Within r2SCAN shifted to the HSE06 gap, tetragonal dysprosium rhenium oxide (Dy2ReO5) (I4/m) (remark: 4f levels left out) is found to have a theoretical onset above band gap of 0.09 eV, an onset of direct absorption at 10 per μm of 3.75 eV, a direct absorption at 589 nm of 1.7 per μm and an efficiency of an ideal solar cell 0.5 μm thick by direct absorption of 18.4 %.
trigonal cerium thorium iridium phosphide (CeThIr2P2) (P-3m1) was studied in r2SCAN, where its states at the Fermi level equals 0.62 per eV per atom.
La6BiAs2Se3 (C2/m) was studied in r2SCAN+rVV10, where its quadrupole coupling size (As) equals 8.72 MHz and its highest NQR line (As) equals 4.38 MHz.
tetragonal titanium vanadium antimonide (TiV5Sb2) (P-4m2) was studied in r2SCAN (remark: metallic, and in good metals electrons carry most of the heat), where its electronic thermal conductivity by Wiedemann Franz at 300 K equals 7.6 W/(m K), its bulk over shear modulus equals 2.49, its longitudinal sound speed equals 6.01 km/s, its transverse sound speed equals 3.08 km/s, its mean sound speed equals 3.45 km/s, its Debye temperature equals 414 K and its minimum lattice thermal conductivity equals 1.1 W/(m K).
Within r2SCAN, orthorhombic Er2O12S3 (Pbcn) is found to have a hole mass (along b) of 7.8 m_e, a hole mass (along c) of 10 m_e and a hole mass (along a) of 18 m_e.
Within r2SCAN+U, orthorhombic copper magnesium nickel oxide (CuMg14NiO16) (Pmmm) is found to have a bulk modulus of 170 GPa.
monoclinic Be2MgO6Te (C2/c) was studied in r2SCAN, where its hole mass (at 8° from a) equals 1.8 m_e, its hole mass (along b) equals 3.6 m_e and its hole mass (at 8° from the normal to the ab plane) equals 11 m_e.
rhombohedral SrAg2Ga intermetallic (R-3m) (under uniaxial strain of +1.6% in the [1-100] direction) was studied in HSE06 (remark: without LO-TO splitting), where its highest zone-center phonon equals 164 cm⁻¹.
Na2CeThTe4 (P2/m) was studied in r2SCAN+rVV10, where its resistivity times mean free path along worst axis equals 49.1 ×10⁻¹⁶ Ω m² and its spin polarisation of current equals -1 %.
tetragonal MnIr8 intermetallic (I4/mmm) was studied in HSE03, where its density of states within about 0.4 eV of the Fermi level equals 0.629 states/eV per atom, its spin polarisation near the Fermi level equals 9.72 % and its largest spin moment on one atom equals 3.779 μB.
Within r2SCAN, CaSc2 (P4/nmm) is found to have a volume of 30.4 Å³ per atom.
Within MACE-MPA-0 (machine-learned potential), tetragonal hafnium niobium nitride (HfNb3N4) (I4/mmm) is found to have a lowest optical phonon at the zone centre (negative if imaginary) of -119.2 cm⁻¹.